Computed values

bismuth scandium oxide (R3c) / r2SCAN meta-GGA / highest polar LO phonon frequency: 631 1/cm
monoclinic lanthanum scandium borate (C2/c) / r2SCAN meta-GGA / highest polar LO phonon frequency: 1426 1/cm
cubic ZnIn2S4 (Fd-3m) / r2SCAN meta-GGA / highest polar LO phonon frequency: 335 1/cm
AgCaO4P (Cmcm) / r2SCAN meta-GGA / highest polar LO phonon frequency: 1116 1/cm